Simulation summary

| crystal | symmetry | theory | ħω_max [meV] |
|---|---|---|---|
| Ti<sub>5</sub>Si<sub>3</sub>O | P6<sub>3</sub>/mcm, #193 | r2SCAN | 68 |